Computed values

DFT-LDA run on Co2GaNi (P4/mmm) finished: volume per atom = 10.8 Å3/atom
r2SCAN+U+rVV10 run on Ti8O13 (P-1) finished: volume per atom = 10.9 Å3/atom
r2SCAN+U run on Ba2Co2O6Pa (R-3m) finished: volume per atom = 16.8 Å3/atom
GGA-PBEsol run on Ta3In2Te6 (R32) finished: volume per atom = 27.5 Å3/atom